DFT results

Compound  Space group  Method  Relative change in ρ at one-tenth of the assumed scattering rate [%]  Paramagnetic PF (DMFT, 600 K) [μW/(cm K²)]  Paramagnetic-state electron thermal conductivity at 600 K from dynamical mean-field theory [W/m·K]
Fe5Co6Ge  Immm  r²SCAN+DMFT at 600 K with a fixed double counting  6  1.9  12.0